Calculated properties

We ran r²SCAN+rVV10 on SmOBr (P4/nmm) and found that its isochoric molar heat capacity at 50 K is 22.5 J/(mol K), its isochoric molar heat capacity at 100 K is 41.4 J/(mol K), its isochoric molar heat capacity at 200 K is 58.2 J/(mol K), its isochoric molar heat capacity at 298 K is 65.4 J/(mol K), its isochoric molar heat capacity at 600 K is 72.0 J/(mol K) and its isochoric molar heat capacity at 1000 K is 73.8 J/(mol K).
When GeNbO$_6$Sc (P4$_2$nm) is calculated with r²SCAN, the isochoric molar heat capacity at 50 K is 15.3 J/(mol K), the isochoric molar heat capacity at 100 K is 54.9 J/(mol K), the isochoric molar heat capacity at 200 K is 125.1 J/(mol K), the isochoric molar heat capacity at 298 K is 164.7 J/(mol K), the isochoric molar heat capacity at 600 K is 206.1 J/(mol K) and the isochoric molar heat capacity at 1000 K is 217.8 J/(mol K).
Experiment gives Se2W (P63/mmc) a heat capacity of 72.6 J/(mol K) (298.15 K). When Se$_2$W (P$\bar{6}$m2) is calculated with r²SCAN+rVV10, the isochoric molar heat capacity at 50 K is 16.5 J/(mol K), the isochoric molar heat capacity at 100 K is 42.0 J/(mol K), the isochoric molar heat capacity at 200 K is 63.3 J/(mol K), the isochoric molar heat capacity at 298 K is 69.3 J/(mol K), the isochoric molar heat capacity at 600 K is 73.5 J/(mol K) and the isochoric molar heat capacity at 1000 K is 74.4 J/(mol K).
When AsGePZn (R3m) is calculated with r²SCAN, the isochoric molar heat capacity at 50 K is 25.6 J/(mol K), the isochoric molar heat capacity at 100 K is 54.4 J/(mol K), the isochoric molar heat capacity at 200 K is 81.6 J/(mol K), the isochoric molar heat capacity at 298 K is 90.4 J/(mol K), the isochoric molar heat capacity at 600 K is 97.2 J/(mol K) and the isochoric molar heat capacity at 1000 K is 98.8 J/(mol K).